{"formula": "h-boron nitride", "sg": "P63/mmc", "case": "holes", "xc": "r²SCAN+SOC", "highest power factor normalised by the relaxation time at room temperature [×10¹⁰ W/(m K² s)]": 37, "highest power factor normalised by the relaxation time at 600 K [×10¹⁰ W/(m K² s)]": 73, "highest power factor normalised by the relaxation time at 900 K [×10¹⁰ W/(m K² s)]": 110}
{"formula": "Ba3CaRu2O9", "sg": "P-3m1", "case": "at 600 K", "xc": "r²SCAN", "single-grain lattice thermal conductivity κl (a axis, 100 nm grain) [W m⁻¹ K⁻¹]": 1.9, "phonon thermal conductivity in the b direction inside one 100 nm grain [W m⁻¹ K⁻¹]": 1.9, "intragranular κ_lat along the c axis (grain size 100 nm) [W m⁻¹ K⁻¹]": 1.7}
{"formula": "Ti4AlSn", "sg": "C2/m", "xc": "GGA-PBEsol", "ΔHf [eV per atom]": -0.32}
{"formula": "Pt4GeSe5", "sg": "R-3m", "xc": "GGA-PBEsol", "mean atomic volume [A^3/atom]": 18.2}
{"formula": "MgPt6Pd", "sg": "Fm-3m", "xc": "GGA-PBEsol", "ΔHf [eV per atom]": -0.33}
{"formula": "BaSr3CdZn3Sn19", "sg": "R3m", "xc": "r²SCAN+rVV10", "mean atomic volume [A^3/atom]": 30.6}
{"formula": "Li4GaRhO6", "sg": "C2", "xc": "HSE", "computed band-gap energy [eV]": 0.88}
{"formula": "rutile VO2", "sg": "P42/mnm", "xc": "r²SCAN+U", "TC [K]": 74, "mean-field estimate of the ordering temperature [K]": 97, "Curie-Weiss temperature θCW [K]": 97, "spin wave (SW) bandwidth WSW [meV]": 100, "quadratic spin-wave dispersion coefficient [meV Å²]": 85, "exchange stiffness coefficient [pJ/m]": 1.2, "experiment": "Curie-Weiss temperature = -629 K (fit above the metal-insulator transition)"}